Simulation summary

GGA-PBE predicts that IrRhO₄ (Cmmm, orthorhombic) has a cell volume V (Z = 2) of 129.8 Å³ and a volume per atom of 10.81 Å³.
r²SCAN predicts that Co₃Mn₃S₈ (R3̄m, rhombohedral) has a volume of the conventional unit cell (hexagonal axes, Z = 3) of 699.3 Å³.
GGA-PBEsol gives Ti₂Ta₂Nb₂C₃ (C2/m, monoclinic) a cell volume (18 atoms) of 241.4 Å³.
r²SCAN predicts that Ga₃Al₃P₂Sb₄ (Cm, monoclinic) has a cell volume V (24 atoms) of 624.4 Å³.
r²SCAN predicts that SrAu₃Ni₂ (P6/mmm, hexagonal) has a volume of the conventional unit cell of 110.2 Å³ and a number of formula units Z of 1.
r²SCAN predicts that NaLiZnTe₂ (I4̄m2, tetragonal) has a unit cell volume (10 atoms) of 266.7 Å³.
vdW-DF-C09 gives scandium monoselenide (ScSe) (P6₃/mmc, hexagonal) a unit cell volume (4 atoms) of 80.38 Å³.
GGA-PBEsol gives Sc4C2SSe (P-6m2) a unit cell volume of 122.9 Å³ and a number of formula units Z of 1.
r²SCAN+U predicts that NaLaCo2O5 (Pnma) has a unit cell volume of 808.6 Å³ and a number of atoms in the cell of 72.
GGA-PBE gives L10 PtZn a volume of the unit cell (Z = 1) of 29.24 Å³.
HSE gives Co₃NiGeSi₃ (R3, rhombohedral) a unit-cell volume (hexagonal axes) of 261.1 Å³, a number of formula units Z of 3 and a volume per atom of 10.88 Å³.
EAM (force field) predicts that L12 MgAg₃ has a conventional cell volume of 72.68 Å³ and a number of atoms in the cell of 4.
DFT-LDA predicts that Sr2Sn4Te5S (C2/m) has a volume of the unit cell of 739.7 Å³ and a number of formula units Z of 2.
r²SCAN+rVV10 predicts that MoAs₂₃Te₂₄Se₂₄ (P1, triclinic) has a unit-cell volume of 2064 Å³ and a number of atoms in the cell of 72.
r²SCAN+rVV10 predicts that HgTe₄ (P3₁21, trigonal) has a cell volume V (15 atoms) of 491.8 Å³.
SevenNet-0 (machine-learned potential) predicts that Ge2C (I-4m2) (remark: doubtful: it relaxed to a cell whose proportions differ from the given one's by over 8%) has a volume of the unit cell (Z = 4) of 181.4 Å³.
GGA-PBE gives LiBiSe3 (R-3c) a unit cell volume (hexagonal axes) of 777.5 Å³ and a number of formula units Z of 6.
rev-vdW-DF2 gives Sr2Ir2InSi (P4mm) a unit cell volume of 144.8 Å³, a number of atoms in the cell of 6 and a volume per atom of 24.14 Å³.
r²SCAN predicts that SrScO (P1̄, triclinic) has a unit-cell volume (Z = 16) of 1285 Å³.
r²SCAN gives CaPt₂Zn₃ (P6/mmm, hexagonal) a unit cell volume of 104.1 Å³ and a number of atoms in the cell of 6.
r²SCAN+rVV10 gives Na₃Bi₂ScTe₆ (C2/m, monoclinic) a cell volume V of 745.4 Å³, a number of atoms in the cell of 24 and a volume per atom of 31.06 Å³.
r²SCAN+U gives delta-AgV₂O₅ a unit-cell volume (32 atoms) of 377.6 Å³.
r²SCAN+rVV10 gives nitrosonium hexafluoroarsenate ((NO)(AsF₆)) (Pa3̄, cubic) a volume of the unit cell of 889.9 Å³, a number of formula units Z of 8 and a volume per atom of 12.36 Å³.
GGA-PBEsol gives Ni4Au2CuAgPb8 (C2/m) a unit cell volume (Z = 2) of 664.0 Å³ and a volume per atom of 20.75 Å³.